Simulation summary

Task: estimate the DFT-r2SCAN result for CsGaTeS (space group Immm).
Answer: formation energy -1.05 eV/atom

Q: What does DFT-r2SCAN give for Na$_2$ZnCo$_2$O$_5$ (space group #147)?
A: The density is 4.81 g/cm³, the energy above competing phases is 95 meV/atom, the cohesive energy is 4.23 eV/atom and the states at Fermi level is 0.17 per eV per atom.

Q: What does PBEsol+DMFT at 600 K with U = 5.2 eV, paramagnetic give for Ba$_2$FeRuO$_6$ (space group #225) (u: 5.2, double counting: following, kelvin: 600)?
A: The paramagnet's gap by DMFT is 0.8 eV, the paramagnet's largest lasting local moment along one axis by DMFT is 4.6 μB and the largest instantaneous local moment along one axis by DMFT is 4.60 μB.

Task: estimate the DFT-PBEsol result for ScGaN2 (space group R-3m).
Answer: bulk modulus 219 GPa